First-principles data

Calculations on MnIrCl6 (C2, no. 5) with r2SCAN+rVV10 yield a net moment per formula unit of 4.0 μB.

With r2SCAN+U, we obtain for In2Hf3O9 (C2, no. 5) a net moment per formula unit of 0.00 μB.

With DFT (r2SCAN), we obtain for Li2Ti3O7 (P21/m, no. 11) a net moment per formula unit of 0.00 μB.

Calculations on Ir2Co4AlGa5 (I4/mmm) with optB86b-vdW (remark: another spin order may be lower) yield a net moment per formula unit of 0.96 μB.

With vdW-DF3-opt2, we obtain for δ-TiH2 a net moment per formula unit of 0.00 μB.

Calculations on Li2FeSbO6 (R3, no. 146) with r2SCAN+U (remark: the magnetic order is undecided) yield a net moment per formula unit of 3.0 μB.

Calculations on FrUNbO6 (P41) with DFT (r2SCAN) yield a net moment per formula unit of 0.00 μB.

Calculations on Sb4Te2S (R-3m, no. 166) with vdW-DF3-opt2 yield a net moment per formula unit of 0.00 μB.

With r2SCAN+rVV10, we obtain for VOF (P21/c, no. 14) (remark: the magnetic order is undecided) a net moment per formula unit of 2.00 μB.

Calculations on Sc2(SO4)2(SeO4) (Pc, no. 7) with r2SCAN+rVV10 yield a net moment per formula unit of 0.00 μB.

With DFT (r2SCAN), we obtain for HfZr3Ni2 (Fmm2) a net moment per formula unit of 0.00 μB.

Calculations on MgCd2CoO4 (P3m1, no. 156) with DFT (PBEsol) (remark: not the ground state) yield a net moment per formula unit of 3.08 μB.

Calculations on HgZn4Te5 (R3m, no. 160) with HSE06+D3 yield a net moment per formula unit of 0.00 μB.

With hybrid DFT (HSE06), we obtain for EuNiGa6 (P4/mmm, no. 123) (remark: another spin order may be lower) a net moment per formula unit of 7.06 μB.

Calculations on TlMnVBr6 (C2) with r2SCAN+U+rVV10 yield a net moment per formula unit of 7.00 μB.

With optB86b-vdW, we obtain for Cu2CdI4 (I-42m, no. 121) a net moment per formula unit of 0.00 μB.